DFT results

WC predicts that MoPd4 (space group R-3m) has a unit cell volume (hexagonal axes) of 220.4 Å³, a number of formula units Z of 3 and a volume per atom of 14.69 Å³.
DFT (r2SCAN) gives Sr2CdS3 (space group Immm) a unit cell volume (Z = 2) of 301.3 Å³ and a volume per atom of 25.11 Å³.
DFT (PBEsol) gives CuGaO2 (space group Pna21) a unit cell volume of 186.6 Å³ and a number of atoms in the cell of 16.
PW91 gives mohite (dicopper tin trisulfide) a unit cell volume of 499.6 Å³ and a number of formula units Z of 4.
hybrid DFT (HSE06) predicts that Ti2CrCN2 (space group No. 42) has a unit cell volume (Z = 4) of 224.5 Å³.
DFT (r2SCAN) predicts that Ca6Zn2Sn (space group No. 71) has a unit cell volume of 1106 Å³ and a number of atoms in the cell of 36.
DFT (r2SCAN) gives Nb2CuAs (space group No. 11) a unit cell volume of 125.4 Å³, a number of formula units Z of 2 and a volume per atom of 15.67 Å³.
DFT (PBEsol) predicts that YSc2N3 (space group No. 164) has a unit cell volume (6 atoms) of 73.02 Å³.
DFT (r2SCAN) gives ordered Si0.5Sn0.5 (space group No. 156) a unit cell volume (20 atoms) of 543.6 Å³.
DFT (PBEsol) predicts that MoN (space group P63/mmc) has a unit cell volume of 78.30 Å³, a number of formula units Z of 4 and a volume per atom of 9.787 Å³.
DFT (PBEsol) gives SrLaPt2Sb2 (space group No. 187) a unit cell volume (6 atoms) of 153.1 Å³.
CHGNet 0.3.0 (machine-learned potential) gives Si2GeO6 (space group No. 5) a unit cell volume (18 atoms) of 249.1 Å³ and a volume per atom of 13.84 Å³.
RPBE gives Mg2HfTiO6 (space group No. 123) a unit cell volume of 126.7 Å³ and a number of formula units Z of 1.
DFT (r2SCAN) predicts that USb2O6 (space group No. 12) has a unit cell volume (Z = 2) of 275.6 Å³.
r2SCAN+U+rVV10 predicts that RbMnFe2Cl8 (space group No. 12) has a unit cell volume (24 atoms) of 648.2 Å³ and a volume per atom of 27.01 Å³.
r2SCAN+SOC predicts that HfIn2Sn (space group I-4m2) has a unit cell volume (8 atoms) of 179.0 Å³.